Simulation summary

Tm2YbCO2 in P-3m1 by DFT-r2SCAN → unit cell volume (6 atoms) 84.84 Å³